When InGa<sub>3</sub>AlP<sub>4</sub>Sb (Pm, monoclinic) is calculated with r2SCAN, the mean In–neighbor distance (4 nearest neighbors) is 2.567 Å and the mean Ga–neighbor distance (4 nearest neighbors) is 2.445 Å.